Computed values

## LaScTeO$_{6}$ (P$\bar{3}$1c)
DFT (r2SCAN) results
rate of change of the band gap with pressure: 38.4 meV/GPa
calculated dE_g/d ln V: -4.97 eV
bulk modulus: 130 GPa

## Ba$_{2}$Ag$_{3}$GaAl$_{4}$ (P$\bar{4}$m2)
DFT (r2SCAN) results
magnitude of C$_{Q}$(Ga): 19.1 MHz
highest-frequency Ga NQR line: 9.57 MHz

## CsBe$_{2}$Br$_{5}$ (C2)
r2SCAN+rVV10 results
calculated band-gap energy: 5.5 eV

## TiTeO$_{4}$ (Pna2$_{1}$)
r2SCANh results
ε$_{∞}$: 5.78
lowest optical phonon frequency ω$_{opt}$(Γ): -32 cm-1
maximum phonon frequency ω$_{max}$ at Γ (with NAC): 893 cm-1

## KAgBiCl$_{6}$ (C2)
PET-MAD-S 1.6 (machine-learned potential) results
lowest zone-centre optic mode frequency (negative when imaginary): 29.24 cm-1

## AlS (P$\bar{3}$m1)
PET-OMAD-S+D3(BJ) (machine-learned potential) results
G$_{VRH}$: 24.13 GPa
VRH-averaged elastic modulus E: 59.94 GPa
C$_{11}$: 107.3 GPa
C$_{12}$: 27.94 GPa
C$_{13}$: 12.44 GPa
C$_{33}$: 53.30 GPa

## SrWF6 (P-1)
r2SCAN+U results
Sr phonon band center: 132 cm-1
W phonon band center: 173 cm-1
F phonon band center: 294 cm-1

## Sc$_{8}$TiN$_{6}$ (R$\bar{3}$)
r2SCAN+rVV10 results
net spin moment: 0.0 μB/atom

## TlUCl6 (C2/m)
r2SCAN+U shifted to the HSE06 gap results
static refractive index n(0): 1.87
ε$_{∞}$: 3.50
RI at 589 nm: 1.93
birefringence in the long-wavelength limit: 0.043
birefringence at a wavelength of 589 nm: 0.049
V-number: 19

## AgRuO$_{3}$ (R$\bar{3}$c)
DFT (r2SCAN) results
calculated direct band gap: 0.60 eV

## CsCdP$_{3}$O$_{9}$ (Pnma), Cl$_{\mathrm{O}}$ defect, on the 4c site with fractional coordinates (0.36, 0.25, 0.57)
r2SCAN with HSE06 band edges results
transition level (+/−) above E$_{v}$: 3.62 eV
transition level (+/−) below E$_{c}$: 2.80 eV

## Ba$_{2}$Hg (I4/mmm)
r2SCAN+rVV10 results
λ$_{dip}$ (reflectance): 480 nm
reflectance at the dip: 45 %

## KCa$_{2}$PuO$_{6}$ (R3)
r2SCAN shifted to the HSE06 gap results
photon energy at which the direct absorption coefficient reaches 1 μm⁻¹: 3.47 eV
calculated absorption onset relative to the band gap: 0.02 eV
photon energy at which the direct absorption coefficient reaches 10 μm⁻¹: 3.54 eV
optical absorption coefficient for vertical transitions at a wavelength of 589 nm: 0.00 per μm
η$_{max}$ of an ideal 0.5 μm thick solar cell (direct transitions only): 1.4 %

## RbAuBr$_{4}$ (P2$_{1}$/c), V$_{\mathrm{Br}}$ defect, Wyckoff position 4e at (0.46, 0.7, 0.33), chemical potentials fixed by the host's decomposition products
r2SCAN+rVV10 with HSE06 band edges results
E$_{form}$ (E$_{F}$ at midgap): 1.01 eV

## Cd$_{2}$Sn$_{2}$AsP$_{3}$ (C2)
r2SCAN+rVV10 results
average self-force constant of Cd: 93 N/m
average self-force constant of Sn: 180 N/m
average self-force constant of As: 153 N/m
average self-force constant of P: 158 N/m

## Zn$_{2}$I$_{3}$Br (Pmm2)
r2SCAN+rVV10 results
hole density-of-states effective mass: 4.6 m₀
effective density of states at the valence band edge at room temperature: 2.5e+20 cm⁻³
energy separation between the two highest valence bands: 0.08 eV